r2SCAN+rVV10 with HSE06 band edges gives cubic YSe(100) on rhombohedral RbTmO2(10-11), coincidence cell 2 (remark: this method failed a lab check: a barrier's change between two metals on one substrate; 4f levels left out) an electron barrier height of 0.585 eV and a hole barrier height of 4.53 eV.
r2SCAN with HSE06 band edges gives Pd deposited on InGaAs2(001) (remark: this method failed a lab check: a barrier's change between two contacts on one III–V crystal; this method failed a lab check: a barrier's change between two nitrides or other such compounds on Si or Ge) an electron barrier height of -0.03 eV and a hole barrier height of 0.55 eV.
r2SCAN+rVV10 with HSE06 band edges predicts that face-centered cubic Al(100) on tetragonal AcOCl(001) (remark: this method failed a lab check: a barrier's change between two metals on one substrate) has an electron barrier height of 2.23 eV and a hole barrier height of 3.46 eV.
r2SCAN with HSE06 band edges predicts that Mg2Au on InP(001) (remark: this method failed its lab check) has an electron barrier height of 0.24 eV and a hole barrier height of 1.10 eV.
r2SCAN+rVV10 with HSE06 band edges predicts that orthorhombic PtSi(011) on orthorhombic InGaN2(110) [wurtzite (10-10)] (remark: this method failed a lab check: a barrier's change between two metals on one substrate) has an electron barrier height of -0.23 eV and a hole barrier height of 1.82 eV.
r2SCAN with HSE06 band edges predicts that VNi2 deposited on AlN(0001) (remark: this method failed its lab check) has an electron barrier height of 3.19 eV and a hole barrier height of 2.42 eV.
r2SCAN with HSE06 band edges gives Pt on GaN(10-10) (remark: this method failed its lab check) an electron barrier height of 1.57 eV and a hole barrier height of 1.59 eV. When Pt on GaN is measured, the Schottky barrier for holes is 1.4 eV (chemically cleaned, air-exposed surface, SXPS). When Pt on GaN (wurtzite) is measured, the Schottky barrier for electrons is 1.1 eV ((0001) face, n-type, Ga-polar, effective barrier, I-V).
r2SCAN+rVV10 with HSE06 band edges gives Bi(0001)/scheelite-type PbWO4(001) an electron barrier height of 0.953 eV.
r2SCAN+rVV10 with HSE06 band edges gives face-centered cubic Au(110) on orthorhombic MoO3(100) (remark: this method failed a lab check: a barrier's change between two metals on one substrate) an electron barrier height of 0.275 eV and a hole barrier height of 2.93 eV.
r2SCAN with HSE06 band edges gives ErGa2 deposited on AlN(000-1) (remark: this method failed its lab check; 4f levels left out) an electron barrier height of 2.41 eV and a hole barrier height of 3.19 eV.
r2SCAN with HSE06 band edges gives Y deposited on CdTe(110) (remark: this method failed a lab check: a barrier's change between two contacts on one III–V crystal; this method failed a lab check: a barrier's change between two nitrides or other such compounds on Si or Ge) an electron barrier height of -0.10 eV and a hole barrier height of 1.34 eV.
r2SCAN+rVV10 with HSE06 band edges gives P63/mmc WB2(0001) on I-42d CuPN2(100) (remark: this method failed a lab check: a barrier's change between two metals on one substrate) an electron barrier height of 2.19 eV and a hole barrier height of 1.10 eV.
r2SCAN+rVV10 with HSE06 band edges gives ML α-In2Se3 (tetrahedral In down) supported on Pt3Sn(111) (remark: this method failed a lab check: a barrier's change between two contacts, against spectra) an electron barrier height of 0.76 eV and a hole barrier height of 0.778 eV.
r2SCAN+rVV10 with HSE06 band edges gives cubic LuRh2(110) on orthorhombic perovskite LaCrO3(001) (remark: this method failed a lab check: a barrier's change between two metals on one substrate) an electron barrier height of 1.75 eV and a hole barrier height of 2.65 eV.
r2SCAN with hybrid band edges gives amorphous La0.6Mg0.4O1.3 on GaN (remark: a learned potential made the glass; this method failed a lab check: barrier for electrons) a conduction-band offset ΔEc (La0.6Mg0.4O1.3 minus GaN) of 1.521 eV.
r2SCAN+rVV10 with HSE06 band edges gives hexagonal V2AlC(0001) on ε-GaSe(0001) (remark: this method failed a lab check: a barrier's change between two metals on one substrate) an electron barrier height of 0.727 eV and a hole barrier height of 1.05 eV.